Computed values

cubic perovskite CaMoO3 (space group Pm-3m) by PW91 -> unit cell volume 62.07 Å³, number of formula units Z 1